[the study of doping limits (r2SCAN, against HSE06's band edges)] MgB2C2 in Pnnm, No. 58: n-type doping limit below the conduction-band bottom = 0.15 eV, p-type doping limit above the valence-band top = 0.11 eV, lower doping limit = 0.11 eV
[r2SCAN] SrGaNpO6 in P-31c, No. 163: field gradient Vzz (Sr) = -4.09 ×10²¹ V/m², field gradient's asymmetry (Sr) = 0.00, quadrupole coupling size (Sr) = 30.1 MHz, highest NQR line (Sr) = 5.02 MHz, field gradient Vzz (Ga) = 0.103 ×10²¹ V/m², field gradient's asymmetry (Ga) = 0.00